Simulation summary

r²SCAN predicts that SrAu2Ga2 (P4/nmm) has a highest phonon energy ħω_max of 23 meV.

r²SCAN predicts that SiO2/HfO2 (amorphous, oxide dipole layer with Li/Rb = 50/50) (remark: a learned potential made the glass) has a ΔVT of -1.58 V, a thickness increase of 1.95 Å and an energy per cation with respect to the bulk crystalline oxide of -1.30 eV.

r²SCAN predicts that Ti4ON (I41md) has a volume per atom of 12.2 Å³/atom.

r²SCAN gives CaSc5Au6 (Immm) an electronic density of states at the Fermi level N(EF) of 0.59 per eV per atom.

r²SCAN predicts that Zr4MoZn3 (Im-3m) has a net magnetic moment μ of 0.00 μ_B/atom.

r²SCAN predicts that NiGa5 (I4/mcm) has a number of electrons in occupied 3d states per Ni atom of 8.8, a centre of gravity of the occupied Ni 3d states with respect to the Fermi energy of -2.61 eV, a number of electrons in occupied 4s states per Ga atom of 1.1, a centre of gravity of the occupied Ga 4s states with respect to the Fermi energy of -6.31 eV, a number of electrons in occupied 4p states per Ga atom of 2.0 and a centre of gravity of the occupied Ga 4p states with respect to the Fermi energy of -4.43 eV.

r²SCAN gives BaSr2Zn3O6 (C2) (external pressure of 3 GPa) a wavenumber of the lowest-lying optical phonon at the Brillouin zone centre (negative if imaginary) of 54.35 cm^-1, an ε∞ (isotropic average) of 3.733 and a long-wavelength index of refraction (isotropic average) of 1.932.

r²SCAN+U predicts that Co2FeO4 (Imma) has an average phonon frequency of the Co atoms of 271 cm^-1, an average phonon frequency of the Fe atoms of 253 cm^-1 and an average phonon frequency of the O atoms of 476 cm^-1.

HSE06 gives the NaPrTiO4 (001) surface (P4/nmm) (top layer Na, then O, from the bulk band edges) (remark: 4f levels left out) a surface electron affinity of 1.54 eV.

PBEsol predicts that ordered MgSe0.5Te0.5 (R-3m) has a wavenumber of the lowest-lying optical phonon at the Brillouin zone centre (negative if imaginary) of 78.44 cm^-1.

HSE06+SOC gives holes in rhombohedral Ca3SiO5 (R3m) a maximum power factor divided by relaxation time at 300 K of 8.8 ×10¹⁰ W/(m K² s), a maximum power factor divided by relaxation time at 600 K of 8.5 ×10¹⁰ W/(m K² s) and a maximum power factor divided by relaxation time at 900 K of 6.9 ×10¹⁰ W/(m K² s).

r²SCAN gives ordered BaZn3.5Cd0.5 (P-4m2) a unit-cell parameter a of 4.534 Å, a lattice parameter c of 11.07 Å, a density of 6.164 g/cm3, a mean NN distance of 2.824 Å, a min. Ba–1NN distance of 3.481 Å and a maximum first-shell bond length around barium of 3.935 Å.

PBEsol predicts that CrAl8 (I4/mmm) has a DOS within ~0.4 eV of EF of 0.546 states/eV per atom, a spin polarisation of the electronic states near the Fermi level of -5.21 % and a maximum site-projected spin moment of 2.216 Bohr magnetons.

r²SCAN+rVV10 shifted to the HSE06 gap gives In2USnSe4 (P2/m) a n(0) of 3.43, an ε_inf of 11.7, a n(589 nm) of 4.53, a Δn(λ → ∞) of 0.034, a birefringence at 589 nm of 1.177 and a direct absorption edge (α = 1 μm⁻¹) of 1.29 eV.

r²SCAN with HSE06's shift gives a-Se0.56Ge0.26S0.18 (remark: a learned potential made the glass; this method failed a lab check: Tauc gap, between like materials) a theoretical Tauc-plot optical bandgap of 1.920 eV.

r²SCAN gives SmPdSi (Pnma) an electronic density of states at the Fermi level N(EF) of 0.56 per eV per atom.

PBEsol gives CH6F6N3As (R-3m) (external pressure of 3 GPa) a theoretical smallest valence-to-conduction band gap at the same k-point of 3.140 eV.

r²SCAN, for the best-conducting or the mean polarisation gives Ca5Mg12Al12 (I-43m) (remark: above a zero of ε1 at 0.43 eV that is too damped to count) a lowest plasmon energy (best-conducting or mean polarization) of 12.56 eV.

r²SCAN+U gives MnPtF6 (R-3) (at 600 K) an intragrain lattice thermal conductivity along a for a grain size of 100 nm of 2.3 W/(m K), an intragrain lattice thermal conductivity along b for a grain size of 100 nm of 2.3 W/(m K) and a κL along c in a single 100 nm grain of 3.4 W/(m K).

HSE06 predicts that the (10-10) surface of CsPb(CO3)F (P-6m2) (ending in PbF over O, from the bulk band edges) has a surface ionisation energy of 6.57 eV.

r²SCAN+U predicts that CrHfTiO6 (P42nm) has a net magnetic moment μ of 0.22 μ_B/atom.

r²SCAN with HSE06 band edges predicts that the NiGe/GaAs(001) contact (remark: this method failed a lab check: a barrier's change between two contacts on one III–V crystal; this method failed a lab check: a barrier's change between two nitrides or other such compounds on Si or Ge) has an n-type barrier height of 0.67 eV and a p-type barrier height of 0.56 eV.

r²SCAN gives In8IrO8 (Fm-3m) a density of 7.62 g/cm3.

r²SCAN+U gives Cu(HSO4)2 (P21/c) an energy above the hull (EAH) of 0.0 meV/atom and a density of 2.88 g/cm3.